Simulation summary

1. monoclinic C8H6Mn2O6S3 (space group P2_1/m): r2SCAN + spin-orbit coupling valence-band spin-splitting energy 0.00 meV, k-linear spin-splitting coefficient of the valence band 0.00 eV Å, SOC-induced conduction-band spin splitting 0.00 meV, conduction-band spin-splitting constant α 0.00 eV Å
2. Zn3GaAlSe6 (space group R3), Mg on Al's site: r2SCAN with HSE06 band edges (remark: further charges may be stable) ZPL of the conduction-band-to-defect transition (initial charge state 0) 2.13 eV, structural relaxation energy after a defect of charge 0 captures an electron 0.47 eV, avg. phonon energy (e⁻ capture at q = 0) 19 meV, Huang–Rhys factor (lower bound) for electron capture in the 0 charge state 25.4, classical energy barrier to non-radiative electron capture by the defect in charge state 0 1.44 eV, free-to-bound emission peak (radiative electron capture, initial q = 0) 1.65 eV
3. trigonal Li2SrO2 (space group P-3m1): mBEEF heat of formation -2.4 eV per atom
4. LaCu3Co4O12 (space group Im-3): r2SCAN+U lanthanum electric field gradient (V_zz) 0.52 ×10²¹ V/m², η_Q(La) 0.40, unsigned quadrupole coupling constant (QCC) of La 2.57 MHz, highest NQR transition frequency for La 0.541 MHz, copper electric field gradient (V_zz) -14.1 ×10²¹ V/m², η_Q(Cu) 0.12
5. hexagonal Eu2PdSi3 (space group P6/mmm): DFT (r2SCAN) C11 187 GPa, C12 55.5 GPa, C13 37.5 GPa, C33 96.2 GPa, C44 45.0 GPa
6. monoclinic gallium antimonate (GaSbO4) (space group P2_1/c), T/K = 300: DFT (r2SCAN) lattice contribution to the thermal conductivity parallel to a 19 W/mK, b-direction phonon thermal conductivity k_ph 17 W/mK, κ_L,c 21 W/mK
7. monoclinic Sr3BiGaO6 (space group P2_1/c): r2SCAN + spin-orbit coupling valence-band spin-splitting energy 0.00 meV, k-linear spin-splitting coefficient of the valence band 0.00 eV Å, SOC-induced conduction-band spin splitting 0.00 meV, conduction-band spin-splitting constant α 0.00 eV Å
8. Pb2CeF8 (space group C2/m): r2SCAN+rVV10 electron density-of-states effective mass 24 m_e, CB effective density of states at room temperature 2.9e+21 per cm³, energy separation to the next conduction band 0.08 eV, hole effective mass 3.3 m_e, m*_DOS,h 4.7 m_e, effective density of states in the valence band at room temperature 2.5e+20 per cm³
9. monoclinic Cd4Se3Te (space group Cm), +2.4% (100) biaxial strain, out-of-plane dimension fixed: mBJ effective mass of electrons 0.17 m_e
10. In4AlSb5 (space group I-4m2), +0.75% shear strain between [110] and [001]: DFT (PBEsol) min. optical phonon freq. at Γ (imag. as negative) 34.01 cm-1
11. tetragonal ZrPd6Al (space group P4/mmm): DFT (r2SCAN) ε_2^inter(0.5 eV) 20, ε_2^inter(0.75 eV) 22, ε_2^inter(1 eV) 23, ε_2^inter(1.25 eV) 27, ε_2^inter(1.5 eV) 28, ε_2^inter(2 eV) 33
12. monoclinic Ba3Bi2(PO4)4 (space group C2/c): DFT (r2SCAN) C11 75.8 GPa, C12 42.6 GPa, C13 41.7 GPa, C22 121 GPa, C23 63.4 GPa, C33 80.6 GPa
13. monoclinic Y8PdAu2 (space group C2/m): DFT (r2SCAN) cohesive energy E_c 4.49 eV per atom, theoretical density 6.71 g/cm3, formation energy per atom including spin-orbit coupling -0.520 eV per atom
14. MnZnAl2 (space group I-4m2): DFT (r2SCAN) electronic density of states at the Fermi level N(E_F) 0.27 per eV per atom
15. BePb3S4 (space group I-42m): DFT (PBEsol) atomic volume 28 Å^3/atom
16. HfS2, sheet: DFT (r2SCAN) mean 2D Young's modulus 86.50 N/m
17. tetragonal AgCu3Bi3 (space group I4mm): AM05 DOS near E_F (about ±0.2 eV) 0.412 states/eV per atom
18. trigonal LiAcFeH6 (space group P3m1), ε_[0001] = -1.5%, uniaxial: hybrid DFT (HSE06) calculated smallest direct gap 2.813 eV, strain energy 0.763 meV per atom, σ (uniaxial, tension positive) -1.482 GPa
19. InBi on GaN(000-1): r2SCAN with HSE06 band edges (remark: this method failed its lab check) barrier height Φ_Bn 2.04 eV, barrier height Φ_Bp 1.11 eV
20. tetragonal Ra2LaCu2TaO8 (space group P4/mmm): hybrid DFT (HSE06) calculated minimum direct energy gap 3.04 eV, calculated band gap including spin-orbit coupling 2.52 eV
21. monoclinic Sr2Fe(CO3)F5 (space group P2_1/c): r2SCAN+U net magnetic moment μ 0.0 μB per atom
22. tetragonal LiSr2AgO4 (space group P4/mmm), ε_[001] = -3%, uniaxial: AM05 min. optical phonon freq. at Γ (imag. as negative) 114.6 cm-1
23. monoclinic Mn(NH2SO3)2·4H2O (space group P2_1/c): r2SCAN+U+rVV10 nitrogen electric field gradient (V_zz) -7.95 ×10²¹ V/m², η_Q(N) 0.46, unsigned quadrupole coupling constant (QCC) of N 3.93 MHz, highest NQR transition frequency for N 3.40 MHz, manganese electric field gradient (V_zz) -2.40 ×10²¹ V/m², η_Q(Mn) 1
24. cubic CrFeCoPb (space group F-43m), cell parameters taken from CrFeCoGe: PBEsol+DMFT maximum PM-phase persistent d-shell moment 2.398 μB, maximum instantaneous local moment of a d shell 2.899 μB